vdW-DF-cx predicts that IrTe4 (space group P2/m) has a net moment of 0.00 μB/atom.
SOGGA gives Cr2Co3Ir3 (space group Fmmm) (+2.25% uniaxial strain along [100], other dimensions held) (remark: doubtful) a net moment of 0.03 μB/atom.
HSE03 gives Zr2TiCu2In3 (space group Amm2) a net moment of 0.09 μB/atom.
r²SCAN predicts that GdSn23O47F (space group Amm2) (remark: the magnetic order is undecided) has a net moment of 0.10 μB/atom.